Computed values

1. rock-salt GdSb(100) on a hexagonal Ti(0001) substrate: r2SCAN+rVV10 ideal work of separation 2.39 J m-2, smallest cross-interface atomic separation 2.76 Å, work function difference (GdSb minus Ti) -0.584 eV
2. Co(0001) on La-ended La2SiO5(010) (X1 oxyorthosilicate structure): r2SCAN+rVV10 (remark: this method failed a lab check: a work of adhesion's change between two substrates) ideal work of separation 1.22 J m-2, work of adhesion (capped at twice the metal surface energy) 1.22 J m-2, Young–Dupré contact angle 122 deg
3. C2/c YNbO4(22-1) on R-3m Sb2Te3(0001), fit 2: r2SCAN+rVV10 ideal work of separation 0.368 J m-2, smallest cross-interface atomic separation 2.84 Å, dipole potential step across the interface 0.289 eV
4. zircon-type ZrSiO4(100) on an orthorhombic Ca3AsN(110) substrate: r2SCAN+rVV10 ideal work of separation 0.954 J m-2, smallest cross-interface atomic separation 2.36 Å, dipole potential step across the interface 1.06 eV
5. orthorhombic YGe(111) on a 1T-PtTe2(0001) substrate: r2SCAN+rVV10 ideal work of separation 0.962 J m-2, smallest cross-interface atomic separation 2.69 Å, work function difference (YGe minus PtTe2) -0.730 eV
6. R-3c AlF3(01-12) on I-42d CuBS2(101): r2SCAN+rVV10 ideal work of separation 0.50 J m-2, smallest cross-interface atomic separation 2.09 Å, dipole potential step across the interface 0.92 eV
7. cubic Ir(100) on an orthorhombic NiSi(001) substrate: r2SCAN+rVV10 ideal work of separation 5.13 J m-2, smallest cross-interface atomic separation 2.30 Å, work function difference (Ir minus NiSi) 1.11 eV
8. Fm-3m Au(110) on Cmcm BaCu4S3(011), fit 2: r2SCAN+rVV10 (remark: this method failed a lab check: work of separation) ideal work of separation 1.38 J m-2
9. Fm-3m AgCl(110) on P42/mnm FeF2(110): r2SCAN+rVV10 ideal work of separation 0.66 J m-2, smallest cross-interface atomic separation 2.36 Å, dipole potential step across the interface 0.12 eV
10. P-4m2 AlInAs2(112) [zincblende (110)] on Fm-3m K2SiF6(110): r2SCAN+rVV10 ideal work of separation 0.34 J m-2, smallest cross-interface atomic separation 1.90 Å, dipole potential step across the interface 1.72 eV
11. orthorhombic CuTe(001) on a rock-salt LiH(100) substrate: r2SCAN+rVV10 (remark: this method failed a lab check: work of separation) ideal work of separation 0.24 J m-2
12. cubic LaB6(111) on a tetragonal InGaAs2(100) [zincblende (110)] substrate: r2SCAN+rVV10 (remark: this method failed a lab check: work of separation) ideal work of separation 0.70 J m-2